First-principles data

r2SCAN gives Mn4FePt5 [P4/mmm] a unit cell volume (Z = 1) of 145.5 Å³.

rev-vdW-DF2 gives Pt2HfSe3Te3 [Cm] a unit cell volume of 460.1 Å³ and a number of formula units Z of 2.